compound  symmetry  functional  cell volume (hexagonal axes, Z = 3) [Å³]
MgMn2F6  R-3  r²SCAN+rVV10  384.5